Computed values

[r2SCAN+rVV10] Bi2Y6SbTe3 (C2/m): density of states at the Fermi level with spin-orbit coupling = 0.40 per eV per atom
[DFT (r2SCAN)] magnesium orthotitanate (C2): electron density-of-states effective mass = 6.5 mₑ, effective density of states for electrons at T = 300 K = 4.1e+20 cm⁻³, gap to the next-higher conduction band = 0.01 eV, hole mass = 9.2 mₑ, hole DOS mass mdh = 12 mₑ, effective density of states in the valence band at 300 K = 1.1e+21 cm⁻³
[DFT (r2SCAN)] RhCo4Hf5 (P4/mmm): Hf–Co nearest-neighbor distance = 2.73 Å, Hf–Rh nearest-neighbor distance = 2.80 Å
[hybrid DFT (HSE06)] cubic zirconium oxysulfide, vacancy on the Zr sublattice (V_Zr) (remark: further charges may be stable): charge-state transition level (2+/0) referenced to the VBM = 1.62 eV, charge-state transition level (2+/0) under the CBM = 1.92 eV, charge-state transition level (0/4-) referenced to the VBM = 1.69 eV, charge-state transition level (0/4-) under the CBM = 1.85 eV